Simulation summary

Task: estimate the rev-vdW-DF2 result for vanadium ditelluride (space group #186).
Answer: DOS within ~0.2 eV of EF 0.661 states/eV per atom, spin polarization near EF -0.65 % and max. atomic spin moment ms 0.799 Bohr magnetons

Task: estimate the LDA result for Ga2PtRhTi2 (space group #187) (+2.4% (0001) biaxial strain, out-of-plane dimension fixed).
Answer: DOS within ~0.2 eV of EF 0.590 states/eV per atom

Task: estimate the LDA result for WYO4 (space group #65) (+3% (010) biaxial strain, out-of-plane dimension fixed).
Answer: DOS within ~0.2 eV of EF 0.420 states/eV per atom, E_strained − E_unstrained 39.59 meV per atom and average in-plane normal stress (+ tensile, − compressive) 15.72 GPa

Q: What does optPBE-vdW give for ordered Si0.5Sn0.5 (space group #166)?
A: The DOS within ~0.2 eV of EF is 0.217 states/eV per atom and the average band velocity magnitude at EF is 4.399 10⁵ m/s.

Q: What does r2SCAN give for NiCoMn5 (space group #160)?
A: The DOS within ~0.2 eV of EF is 1.344 states/eV per atom.

Task: estimate the LDA result for WPbSSe3 (space group #6).
Answer: DOS within ~0.2 eV of EF 0.272 states/eV per atom

Q: What does HSEsol give for a 2D slab of TaHfS3Se (space group #6) (N = 2 layers)?
A: The DOS within ~0.2 eV of EF is 0.311 states/eV per atom.

Q: What does SCAN give for TaGeSb (space group #129)?
A: The DOS within ~0.2 eV of EF is 0.284 states/eV per atom.

Q: What does SCAN give for RuHf2 (space group #139) (in the Ti2Ru lattice)?
A: The DOS within ~0.2 eV of EF is 0.700 states/eV per atom and the average band velocity magnitude at EF is 4.779 10⁵ m/s.

Q: What does LDA give for FeCo2Ga (space group Fm-3m) (+0.8% biaxial strain in the (001) plane)?
A: The DOS within ~0.2 eV of EF is 0.351 states/eV per atom, the average band velocity magnitude at EF is 5.224 10⁵ m/s, the spin polarization near EF is 22.93 % and the max. atomic spin moment ms is 2.845 Bohr magnetons.

Task: estimate the r2SCAN+rVV10 result for a 2D slab of MoCu2Br6 (space group #148) (N = 2 layers).
Answer: DOS within ~0.2 eV of EF 0.623 states/eV per atom, spin polarization near EF 98.50 % and max. atomic spin moment ms 2.010 Bohr magnetons

Q: What does optB88-vdW give for AuAg2Sb4 (space group #12)?
A: The DOS within ~0.2 eV of EF is 0.492 states/eV per atom.

Task: estimate the r2SCAN+rVV10 result for Ni2V (space group #71) (in the MoNi2 lattice).
Answer: DOS within ~0.2 eV of EF 0.924 states/eV per atom, average band velocity magnitude at EF 3.274 10⁵ m/s, direction-averaged Drude plasma frequency 5.075 eV and direction-averaged resistivity scaling figure of merit (ρ0λ) 7.005 10⁻¹⁶ Ω m²

Task: estimate the HISS result for SnSi4C (space group Imm2) (at 8 GPa).
Answer: DOS within ~0.2 eV of EF 0.034 states/eV per atom

Q: What does rev-vdW-DF2 give for HfPt2Se3Te3 (space group P3m1)?
A: The DOS within ~0.2 eV of EF is 0.273 states/eV per atom.

Task: estimate the r2SCAN+SOC result for NbMo3 (space group Immm).
Answer: DOS within ~0.2 eV of EF 0.463 states/eV per atom

Task: estimate the PBEsol result for a (001) slab of YMgGe (space group #139) (slab thickness = 7.6 Å).
Answer: DOS within ~0.2 eV of EF 0.178 states/eV per atom

Task: estimate the r2SCAN result for V3C (space group Cmcm).
Answer: DOS within ~0.2 eV of EF 0.487 states/eV per atom

Q: What does r2SCAN give for FeHfSb (space group #186)?
A: The DOS within ~0.2 eV of EF is 0.382 states/eV per atom, the spin polarization near EF is -1.63 % and the max. atomic spin moment ms is 1.607 Bohr magnetons.

Task: estimate the r2SCAN result for WNbSe2Te2 (space group #156).
Answer: DOS within ~0.2 eV of EF 0.523 states/eV per atom

Task: estimate the SG4 result for CuCo3Ta2 (space group #166) (shear strain of +2.25% between the [0001] and [1-100] directions).
Answer: DOS within ~0.2 eV of EF 1.048 states/eV per atom, E_strained − E_unstrained 1.997 meV per atom and shear stress 2.314 GPa

Q: What does HSE06 give for In3Al2NAs4 (space group R3m) (on the lattice of In3Al2NP4)?
A: The DOS within ~0.2 eV of EF is 0.027 states/eV per atom.

Q: What does r2SCAN+rVV10 give for ZnNiY2Si2 (space group #25) (external pressure of 7.5 GPa)?
A: The DOS within ~0.2 eV of EF is 0.566 states/eV per atom.

Task: estimate the r2SCAN result for Al2NiY (space group #63).
Answer: DOS within ~0.2 eV of EF 0.403 states/eV per atom